## Mg₃ZnS₄ (space group #215)
r²SCAN+rVV10 results
cell volume: 173.6 Å³
number of formula units Z: 1

## NaCl-type rubidium bromide
DFT (PBEsol) results
volume of the conventional unit cell (8 atoms): 320.4 Å³